Computed values

[r²SCAN] BaMgMnS₃ (space group Cmcm): max. atomic-sphere spin moment m_s = 4.00 μ_B
[HSE] Ta₃Mo₂ (space group R3̄m), Ti on the Ta site (Ti_Ta) (next to 7 Mo and 7 Ta), 1-in-21 replacement (remark: doubtful: it includes the strain energy of another functional's geometry): energy of substitution = 0.31 eV
[a dielectric-dependent hybrid+SOC] AgNbO₃/CaSnO₃ heterojunction, pseudomorphic on GdScO₃(001) (remark: this method failed a lab check: barrier for electrons): conduction band offset ΔE_c (positive if lower in the first layer) = 1.15 eV
[r²SCAN] Zr₃Ir₂Si₃ (space group Cmcm): unscreened intraband plasma energy = 3.21 eV, smallest principal value of unscreened ħω_p = 3.13 eV, lowest plasmon frequency = 19.87 eV, absorptance averaged over the solar spectrum in the opaque limit = 50 %, visible light transmission (VLT) through a 10 nm film = 25 %, width of the hyperbolic region = 0.00 eV
[GGA-PBEsol] CaSn₂Se₃ (space group Immm), shear strain of +0.75% between the [001] and [010] directions (remark: without LO-TO splitting): highest phonon wavenumber at q = 0 (without LO–TO splitting) = 186 cm⁻¹
[r2SCAN+rVV10 with dielectric-dependent hybrid r2SCAN band edges] GaSb(110) deposited on AlInAs₂(112) [zincblende (110)], lattice match 2 (remark: not checked against measurements): valence band offset ΔE_v (positive if lower in the substrate) = 0.93 eV, conduction band offset ΔE_c (positive if lower in the substrate) = -0.09 eV
[DD-RSH-CAM] La6WO12 (space group R-3), La on W's site: trap level E_t − E_v (2-/3-) = 1.66 eV, trap depth E_c − E_t (2-/3-) = 4.02 eV
[HSE] Gd₃MgAlS₇ (space group P6₃): computed energy band gap = 3.44 eV
[r2SCAN+rVV10] ZnGa₂As₂ (space group P3m1): density = 5.54 g/cm3, decomposition energy ΔE_d (compound minus competing phases) = 28 meV/atom, cohesive energy (E_coh) = 3.10 eV atom⁻¹
[r2SCAN+rVV10] V(111) on InSe(0001) [P6̄m2]: shortest nearest-neighbor distance across the interface = 2.44 Å, interface dipole potential = -1.56 eV
[r²SCAN] PtGeS (space group Pca21): centroid of the Pt-projected phonon DOS = 141 cm⁻¹, centroid of the Ge-projected phonon DOS = 215 cm⁻¹, centroid of the S-projected phonon DOS = 308 cm⁻¹
[r2SCAN+rVV10] Cs₂FeCrS₄ (space group Fddd): C44 = 3.6 GPa, C55 = 2.7 GPa, C66 = 19.3 GPa